Simulation summary

Formula & Space group & Theory & Result \\
\hline
Rh7Pt5 & C2/m & r2SCAN & mean Bader basin volume (Rh) 13.5 Å³; mean Bader basin volume (Pt) 15.6 Å³ \\
CsTlZrCl6 & P-31c & r²SCAN+rVV10 & mean Bader basin volume (Cs) 38.6 Å³; mean Bader basin volume (Tl) 33.7 Å³; mean Bader basin volume (Zr) 11.7 Å³; mean Bader basin volume (Cl) 34.6 Å³ \\
Ti5FeIr6 & Immm & r2SCAN & mean Bader basin volume (Ti) 8.7 Å³; mean Bader basin volume (Fe) 11.4 Å³; mean Bader basin volume (Ir) 20.1 Å³ \\
FeCoB2 & Pmc21 & r2SCAN & mean Bader basin volume (Fe) 8.6 Å³; mean Bader basin volume (Co) 8.8 Å³; mean Bader basin volume (B) 6.8 Å³ \\
Sn4OS3 & Pmn21 & r²SCAN+rVV10 & mean Bader basin volume (Sn) 24.2 Å³; mean Bader basin volume (O) 14.7 Å³; mean Bader basin volume (S) 29.2 Å³ \\
ZrWMn & Imma & r2SCAN & mean Bader basin volume (Zr) 14.6 Å³; mean Bader basin volume (W) 21.2 Å³; mean Bader basin volume (Mn) 14.9 Å³ \\
Fr2ZnF4 & I4/mmm & r2SCAN & mean Bader basin volume (Fr) 36.9 Å³; mean Bader basin volume (Zn) 9.0 Å³; mean Bader basin volume (F) 14.3 Å³ \\
Cs2Cd3I8 & Cm & r²SCAN+rVV10 & mean Bader basin volume (Cs) 41.0 Å³; mean Bader basin volume (Cd) 22.8 Å³; mean Bader basin volume (I) 52.2 Å³ \\
Rb3As2Br6Cl3 & P-3m1 & r²SCAN+rVV10 & mean Bader basin volume (Rb) 28.9 Å³; mean Bader basin volume (As) 15.1 Å³; mean Bader basin volume (Br) 36.4 Å³; mean Bader basin volume (Cl) 30.4 Å³ \\
MoRh6Zn & P4/mmm & r2SCAN & mean Bader basin volume (Mo) 12.1 Å³; mean Bader basin volume (Rh) 14.7 Å³; mean Bader basin volume (Zn) 10.7 Å³ \\
Y3Pt8Zn & R3m & r2SCAN & mean Bader basin volume (Y) 14.5 Å³; mean Bader basin volume (Pt) 20.0 Å³; mean Bader basin volume (Zn) 15.4 Å³ \\
Ni3IrSb8 & P2/m & r2SCAN & mean Bader basin volume (Ni) 14.2 Å³; mean Bader basin volume (Ir) 22.0 Å³; mean Bader basin volume (Sb) 24.3 Å³ \\